Calculated properties

compound, space group, theory, remark, magnetic moment [μB per formula unit]
CaCrIrGe2, I-4m2, BLYP, another spin order may be lower, 2.43
KPdRhF6, Pmmm, DFT-HSE06, -, 0.00